Computed values

HISS gives Ba2SrGaO [P4/mmm] a unit cell volume (5 atoms) of 152.2 Å³ and a volume per atom of 30.43 Å³.
r²SCAN predicts that Zr₂ReTc₃ [P6₃/mmc, #194] has a unit cell volume (12 atoms) of 205.1 Å³ and a volume per atom of 17.09 Å³.
r²SCAN gives CsAu₃Te₂ [P6₃/mmc, #194] a unit cell volume (Z = 2) of 484.2 Å³ and a volume per atom of 40.35 Å³.
PBEsol gives HoCoNiB₂ [I4̄m2, #119] a unit cell volume (10 atoms) of 111.0 Å³.
r²SCAN predicts that SnSi5 [I-4m2] has a unit cell volume (Z = 2) of 267.0 Å³ and a volume per atom of 22.25 Å³.
r²SCAN+D4 gives HP₂O₂F₃ [P1, #1] a unit cell volume (8 atoms) of 111.8 Å³.
r²SCAN gives Ruddlesden-Popper Sr2SnO4 [I4/mmm] a unit cell volume (14 atoms) of 207.8 Å³ and a volume per atom of 14.84 Å³.
vdW-DF2 predicts that YAgSe₂ [P2₁2₁2₁, #19] has a unit cell volume (16 atoms) of 440.6 Å³.